Within r2SCAN, lithium magnesium bromide (Li2MgBr4) (Cmmm) is found to have a mean electron effective mass of 0.34 electron masses.
Within r2SCAN+rVV10, cesium tin chloride (Cs2Sn3Cl8) (C2/m) is found to have an energy above hull of 85 meV/atom, a cohesive energy of 3.26 eV/atom, a density of 3.37 g/cm³ and a formation energy with spin-orbit coupling of -1.522 eV/atom.
Within HSE06, calcium platinum boride (CaPt3B) (P4mm) is found to have a lowest optical phonon at the zone centre (negative if imaginary) of 92.42 cm⁻¹.
Holes in PdO2 (Pnnm) was studied in r2SCAN + SOC (remark: The undoped crystal's own electrons and holes change the coefficient by 10 μV/K or more up to 10²⁰ per cm³ at 600 K and up to 10²¹ at 900 K, and the second set's often at heavier doping and lower temperature too. Those values, of which some even have their sign reversed, hang on the gap, and on giving electrons and holes the same relaxation time. r2SCAN usually makes a gap too narrow. HSE06 gives these bands a gap of 1.41 eV), where its highest power factor over relaxation time (300 K) equals 31 ×10¹⁰ W/(m K² s), its highest power factor over relaxation time (600 K) equals 73 ×10¹⁰ W/(m K² s) and its highest power factor over relaxation time (900 K) equals 86 ×10¹⁰ W/(m K² s).